Simulation summary

PtSSe on MoTe2 | r2SCAN+rVV10 with HSE06 band edges (remark: this method failed a lab check: barrier for holes) | hole barrier from MoTe₂ into PtSSe 0.867 eV